We ran GGA-PBEsol on CrCu<sub>3</sub> (space group Pmmn) ((001) biaxial strain, ε = +1%) and found that its largest Cu–ligand distance in the first coordination shell is 2.667 angstrom and its strain perpendicular to the (001) plane is -0.898 %. We ran r²SCAN on KPdF<sub>5</sub> (space group C2/c) and found that its hole mass 7° off the bc-plane normal is 17 mₑ, its hole effective mass at 7° from the c axis is 26 mₑ and its hole effective mass along the b axis is 30 mₑ. When LaPtGe (space group I4<sub>1</sub>md) is calculated with r²SCAN, the magnitude of C<sub>Q</sub>(Ge) is 13.3 MHz and the maximum germanium nuclear quadrupole resonance (NQR) frequency is 2.21 MHz. When Ga4AlP5 (space group I-4) is calculated with GGA-PBEsol, the formation energy per atom is -0.44 eV per atom. We ran HSE on SnB<sub>4</sub>O<sub>7</sub> (space group Pmn2<sub>1</sub>) and found that its calculated min. direct gap is 5.45 eV, its calculated SOC-corrected band gap is 4.75 eV and its calculated direct gap E<sub>g</sub>,dir with spin-orbit coupling included is 5.41 eV. When BaPtV<sub>2</sub>O<sub>8</sub> (space group C2/m) is calculated with r²SCAN, the average volume per atom is 15.2 Å³ per atom. We ran r²SCAN on Ca<sub>6</sub>PdO<sub>8</sub> (space group Fm-3m) and found that its E above hull is 0.0 meV/atom, its E<sub>coh</sub> is 5.35 eV per atom and its crystallographic density D<sub>x</sub> is 3.76 g cm⁻³. We ran r2SCAN+rVV10 on the Al(110)/Sr<sub>2</sub>Ta<sub>2</sub>O<sub>7</sub>(010) interface and found that its minimum distance across the interface d<sub>min</sub> is 1.84 angstrom and its interface dipole potential step ΔV is 1.03 eV. When CaAu2O4 (space group I41/a) is calculated with HSE, the formation energy per atom is -1.02 eV per atom. We ran r²SCAN on NaCaLuH6 (space group P-6) (-1.5% biaxial strain in the (0001) plane) and found that its energy relative to the unstrained structure is 1.830 meV/atom and its average in-plane stress (tensile positive) is -1.860 GPa. We ran r²SCAN on γ-eucryptite (LiAlSiO<sub>4</sub>) (space group Pc) (at 600 kelvin) and found that its ω at 50% κ<sub>ph</sub> accumulation is 71 cm^-1 and its ω at 90% κ<sub>ph</sub> accumulation is 221 cm^-1. When WN<sub>2</sub> (space group P-6m2) ((10-10) biaxial strain, ε = -1.2%) is calculated with r²SCAN (remark: without LO-TO splitting), the maximum zone-center phonon frequency (no LO-TO splitting) is 1144 cm^-1. We ran r²SCAN on BeZnSe<sub>2</sub> (space group I-42d) and found that its crystallographic density D<sub>x</sub> is 4.875 g cm⁻³, its average nearest-neighbor distance is 2.297 angstrom, its length of lattice vector a is 5.434 angstrom, its cell parameter along the c axis is 10.72 angstrom and its d<sub>min</sub>(Zn–any atom) is 2.445 angstrom. We ran r²SCAN on the CoNiSi<sub>2</sub> (100) surface (space group P2<sub>1</sub>) (treated as non-magnetic) and found that its surface energy σ is 1.36 J m⁻². When Zr<sub>2</sub>PdSi<sub>2</sub> (space group C2/m) is calculated with r²SCAN, the electron occupation of the 4d subshell per zirconium atom is 3.1, the centre of gravity of the occupied Zr 4d states with respect to the Fermi energy is -2.24 eV, the electron occupation of the 4d subshell per palladium atom is 9.2, the centre of gravity of the occupied Pd 4d states with respect to the Fermi energy is -4.33 eV, the electron occupation of the 3p subshell per silicon atom is 3.0 and the centre of gravity of the occupied Si 3p states with respect to the Fermi energy is -3.60 eV. We ran r2SCAN+rVV10 on the Er(OH)<sub>2</sub>Cl (100) surface (space group P2<sub>1</sub>/m) (outermost layer O, subsurface H) and found that its surface energy σ is 0.55 J m⁻². We ran r2SCAN+U on Cs<sub>4</sub>Mn<sub>3</sub>F<sub>10</sub> (space group I4/mmm) and found that its E above hull is 1 meV/atom and its crystallographic density D<sub>x</sub> is 4.89 g cm⁻³. We ran HSE06+D3 on CuAu-ordered CuAlSe<sub>2</sub> (space group P-4m2) (+1.6% uniaxial deformation along [110], cell otherwise fixed) and found that its average nearest-neighbor distance is 2.463 angstrom, its shortest Cu–neighbor distance in the first coordination shell is 2.463 angstrom and its largest Cu–ligand distance in the first coordination shell is 2.792 angstrom. When CaNbSi2O7 (space group C2) (at 600 K) is calculated with r²SCAN, the lattice contribution to the thermal conductivity parallel to a is 2.5 W/mK, the lattice thermal conductivity along the b axis is 1.9 W/mK and the κ<sub>lat</sub> (c axis) is 2.6 W/mK. We ran rev-vdW-DF2 on a neutral nitrogen-site vacancy in LaPdGaN (space group P4/nmm) (32-atom host supercell) and found that its density of states N(E) averaged over approximately E<sub>F</sub> ± 0.4 eV is 0.392 states/eV per atom. When ScCrW<sub>4</sub> (space group Cm) (external pressure of 1.5 GPa) is calculated with HSE12, the density of states N(E) averaged over approximately E<sub>F</sub> ± 0.2 eV is 0.493 states/eV per atom. When Mn<sub>4</sub>FePtPd<sub>4</sub> (space group P4mm) is calculated with HISS (remark: not the ground state), the average volume per atom is 15.4 Å³ per atom. When the Rh<sub>3</sub>NiGa<sub>2</sub> (11-20) surface (space group P-3m1) (slab thickness = 6.3 Å) is calculated with PBEsol+DMFT, the maximum dynamically screened moment of a d shell in the paramagnetic state is 0.739 μ_B and the maximum instantaneous local moment of a d shell is 1.196 μ_B. When PdAl<sub>2</sub>Cl<sub>8</sub> (space group P2<sub>1</sub>/c) is calculated with r2SCAN+rVV10, the modulus of rigidity (G) is 4.8 GPa, the elastic modulus is 12.6 GPa, the Poisson's ratio σ is 0.31, the crystallographic density D<sub>x</sub> is 2.51 g cm⁻³, the bulk modulus (K) is 10.4 GPa and the universal anisotropy factor A<sub>U</sub> is 2.6. Experimentally, PdAl2Cl8 (P21/c) has a density of 2.36 g/cm³ (single crystal, X-ray density from cell, X-ray diffraction). We ran r2SCAN+U on Mg<sub>30</sub>SnVO<sub>32</sub> (space group P4/mmm) and found that its V spin moment magnitude (with SOC) is 2.23 μ_B and its net spin moment μ<sub>S</sub> from a spin-orbit calculation is 3.00 μB per formula unit. When Ba2Bi2O2Te3 (space group C2/m) is calculated with r2SCANh, the average volume per atom is 30.7 Å³ per atom. We ran r2SCAN + spin-orbit coupling on PtS (space group P4<sub>2</sub>/m) (remark: The undoped crystal's own electrons and holes change the coefficient by 10 μV/K or more up to 10¹⁹ per cm³ at 600 K and up to 10²⁰ at 900 K, and the second set's often at heavier doping and lower temperature too. Those values, of which some even have their sign reversed, hang on the gap, and on giving electrons and holes the same relaxation time. r2SCAN usually makes a gap too narrow. HSE06 gives these bands a gap of 1.19 eV) and found that its intrinsic electrical conductivity in the a direction divided by the relaxation time at 300 K is 0.0014 ×10¹⁸ per Ω m s, its intrinsic electrical conductivity in the a direction divided by the relaxation time at 600 K is 0.22 ×10¹⁸ per Ω m s, its intrinsic electrical conductivity in the a direction divided by the relaxation time at 900 K is 1.4 ×10¹⁸ per Ω m s, its σ<sub>cc</sub>/τ at zero doping and T = 300 K is 0.00060 ×10¹⁸ per Ω m s, its σ<sub>cc</sub>/τ at zero doping and T = 600 K is 0.12 ×10¹⁸ per Ω m s and its σ<sub>cc</sub>/τ at zero doping and T = 900 K is 0.88 ×10¹⁸ per Ω m s. We ran r2SCAN+U on NaAgFeF<sub>6</sub> (space group P4<sub>2</sub>nm) and found that its in-plane (ab) electron effective mass is 1.8 mₑ and its electron effective mass along c is 17 mₑ. When an yttrium-site vacancy in YIn<sub>3</sub>S<sub>6</sub> (space group P2<sub>1</sub>/m) is calculated with r2SCAN with HSE06 band edges (remark: further charges may be stable), the ε(+1/-1) − E<sub>v</sub> is 0.89 eV, the E<sub>c</sub> − ε(+1/-1) is 1.09 eV, the ε(-1/-3) − E<sub>v</sub> is 1.31 eV and the E<sub>c</sub> − ε(-1/-3) is 0.66 eV. We ran r²SCAN on SrPt<sub>3</sub>Ga<sub>2</sub> (space group P6/mmm) and found that its C<sub>11</sub> is 225 GPa, its C<sub>12</sub> is 79.2 GPa, its C<sub>13</sub> is 99.0 GPa, its C<sub>33</sub> is 282 GPa and its C<sub>44</sub> is 62.8 GPa. We ran GGA-PBEsol on Pt<sub>2</sub>Ge<sub>2</sub>TeS (space group P2<sub>1</sub>) and found that its lowest zone-centre optic mode frequency (negative when imaginary) is 89.40 cm^-1. We ran HSE on the LiMg<sub>2</sub>RuH<sub>7</sub> (0001) surface (space group P6<sub>3</sub>/mmc) (outermost layer LiH, subsurface 3 H, from the bulk band edges) and found that its valence band maximum below the vacuum level is 5.53 eV.